Simulation summary

Sc2MgIr2 (Immm) / r2SCAN meta-GGA / density of states at the Fermi level with spin-orbit coupling 0.48 per eV per atom / atomisation energy per atom including spin-orbit effects 5.30 eV/atom
C22H22O4 (P-1) / HSE06 hybrid DFT / computed minimum vertical gap between the valence and conduction bands 3.17 eV / computed band gap with SOC 2.97 eV
Dy3NiGaS7 (P63) / r2SCAN meta-GGA / second-order elastic constant C11 118 GPa / second-order elastic constant C12 37.2 GPa / second-order elastic constant C13 48.6 GPa / second-order elastic constant C33 116 GPa / second-order elastic constant C44 41.1 GPa
Pt2HfAl (P63/mmc) / r2SCAN meta-GGA (remark: metallic, and in good metals electrons carry most of the heat) / B/G 2.50 / longitudinal wave velocity 4.58 km s⁻¹ / transverse sound velocity 2.34 km s⁻¹ / average acoustic velocity 2.62 km s⁻¹ / Debye temperature 304 K / κL,min 0.78 W/mK
amorphous Zr85Ta9La6 oxide / r2SCAN+rVV10 (remark: a learned potential made the glass; this method failed its lab check; its conductivities tend to be low) / κAF at 300 K 0.957 W/mK / thermal diffusivity D at T = 300 K 0.387 mm²/s
Y6BTe5 (C2/m) / r2SCAN+rVV10 / interband contribution to ε2 at 3 eV 6.0 / interband contribution to ε2 at 5 eV 9.5
YScCuIn (F-43m) / r2SCAN meta-GGA / reflectance at 450 nm 40 % / reflectance at 550 nm 40 % / reflectance at 633 nm 48 % / reflectance at 650 nm 50 %
Immm Ti3B4(001) on Fd-3m ZnGa2O4(111) / r2SCAN+rVV10 with HSE06 band edges (remark: this method failed a lab check: a barrier's change between two metals on one substrate) / ΦBn -0.61 eV / ΦBp 5.03 eV